According to r2SCAN+rVV10, the platinum tin sulfide PtSnS<sub>4</sub> (space group P2/m) has a bulk modulus B of 43 GPa. According to r2SCAN meta-GGA, the palladium indium silicide Pd<sub>2</sub>InSi (space group Pmmn) has a bulk modulus B of 119 GPa. According to r2SCAN meta-GGA, intermetallic Ni<sub>2</sub>Pt<sub>2</sub>Cu (space group Immm) has a bulk modulus B of 221 GPa. At the r2SCAN+rVV10 level, C<sub>5</sub>H<sub>5</sub>NCl<sub>2</sub> (space group P2<sub>1</sub>/m) shows a bulk modulus B of 15 GPa. According to r2SCAN meta-GGA, Ba3LuB9O18 (space group P63/m) has a bulk modulus B of 59 GPa. According to DFT (PBEsol), MoIr4Al5 (space group P4/mmm) has a bulk modulus B of 230 GPa. At the r2SCAN meta-GGA level, double perovskite Ba<sub>2</sub>CdTeO<sub>6</sub> shows a bulk modulus B of 126 GPa. At the DFT (PBEsol) level, SrCaO2 (space group I41/amd) shows a bulk modulus B of 103 GPa. According to r2SCAN+rVV10, CuGeAsTe (space group R3m) has a bulk modulus B of 66 GPa. According to r2SCAN meta-GGA, Bi3MgZn2O8 (space group P-1) has a bulk modulus B of 77 GPa. According to r2SCAN meta-GGA, the lutetium iridium germanide Lu<sub>4</sub>Ir<sub>7</sub>Ge<sub>6</sub> (space group Im-3m) has a bulk modulus B of 183 GPa. At the SevenNet-0 (machine-learned potential) level, Ba<sub>4</sub>Pd<sub>4</sub>Te<sub>3</sub>Se (space group Imm2) shows a bulk modulus B of 54 GPa. According to r2SCAN+U, the chromium tungsten fluoride Cr<sub>2</sub>WF<sub>8</sub> (space group P-1) has a bulk modulus B of 67 GPa. According to r2SCAN meta-GGA, intermetallic Sc<sub>3</sub>In<sub>2</sub>Al (space group P4/mmm) has a bulk modulus B of 75 GPa. At the r2SCAN+rVV10 level, La2PS (space group R-3m) shows a bulk modulus B of 82 GPa. According to r2SCAN+rVV10, La<sub>8</sub>As<sub>3</sub>Se<sub>5</sub> (space group R-3m) has a bulk modulus B of 74 GPa.